Computed values

[rVV10] C32H22CuN8O4S4 (P1, triclinic) (remark: doubtful): hole mass (harmonic mean over directions) = 3.155 m_e
[r2SCAN+rVV10] I6RuZr (P31m, trigonal), calculated at 300 K: frequency below which heat is carried (50%) = 31 cm-1, frequency below which heat is carried (90%) = 72 cm-1
[r2SCAN+rVV10 with HSE06 band edges] CsOH·3H2O (P21/c), Ba on Cs's site, in the growth that favours it most: formation energy with Fermi level at valence band top (charge +1) = -2.39 eV, formation energy with Fermi level at valence band top (charge 0) = 3.65 eV, formation energy with Fermi level at valence band top (charge -1) = 10.16 eV
[r2SCAN] AsBSi2 (I-42d, tetragonal), calculated at 300 K: lattice thermal conductivity within one 100 nm grain (a) = 23 W/(m K), lattice thermal conductivity within one 100 nm grain (b) = 23 W/(m K), lattice thermal conductivity within one 100 nm grain (c) = 19 W/(m K)
[r2SCAN + SOC] BHNa2O3 (Pnma, orthorhombic), holes in the valence band: Seebeck coefficient at 600 K (doping 1e+18 per cm³) = 795 μV/K, Seebeck coefficient at 600 K (doping 1e+19 per cm³) = 597 μV/K, Seebeck coefficient at 600 K (doping 1e+20 per cm³) = 399 μV/K, Seebeck coefficient at 600 K (doping 1e+21 per cm³) = 202 μV/K
[r2SCAN+rVV10 with HSE06 band edges] P63/mmc Re(10-10) on R-3m RbLaS2(10-14) (remark: this method failed a lab check: a barrier's change between two metals on one substrate): electron barrier = 0.59 eV, hole barrier = 2.84 eV
[r2SCAN] Cu6Ga5Sr3 (Immm, orthorhombic): volume = 19 Å³ per atom
[r2SCAN+rVV10] R-3m Bi2Te3(0001) covered by P4_2/mnm TaO2(100) (remark: this method failed a lab check: work of separation): work of separation = 0.22 J/m²